Calculated properties

According to DFT-r2SCAN, V6AgO15 (space group Cm) has a net magnetic moment of 0.99 μB per formula unit. At the DFT-HSE06 level, Mg3Mn2HgSe6 (space group #156) (remark: not the ground state) shows a magnetic moment per formula unit of 10.00 μB. According to DFT-r2SCAN, Tl2U3OsO12 (space group Cm) has a total spin moment of 0.00 μB/formula unit. At the DFT-r2SCAN level, TaWB2 (space group #38) shows a total spin moment of 0.00 μB per formula unit. According to DFT-r2SCAN, MnV4S8 (space group F-43m) has a total spin moment per formula unit of 11.00 μB. At the r²SCAN+rVV10 level, Bi4MnS7 (space group #164) shows a magnetic moment per formula unit of 0.00 μB. According to r²SCAN+rVV10, P4S10 (phosphorus(V) sulfide) (space group #186) has a net magnetic moment of 0.00 μB/formula unit. According to DFT-r2SCAN, Ba3Co10O17 (space group R-3m) (remark: the magnetic order is undecided) has a total magnetic moment per formula unit of 3.79 μB. At the DFT-PBE level, PbWO4 (lead tungsten oxide) (space group #152) shows a total spin moment of 0.00 μB per formula unit. According to r²SCAN-L, Ni5Sn (space group #65) has a net moment of 1.31 μB per formula unit. At the r²SCAN+U level, KCuO (space group #139) shows a net moment of 0.00 μB per formula unit. According to r²SCAN+U, Li2CrO3 (space group #43) has a magnetic moment of 2.00 μB per formula unit.